First-principles data

Q: What does MACE-MPA-0 (machine-learned potential) give for Fe2ErB2 (I4/mmm, no. 139)?
A: The volume of the unit cell is 120.8 Å³ and the number of atoms in the cell is 10.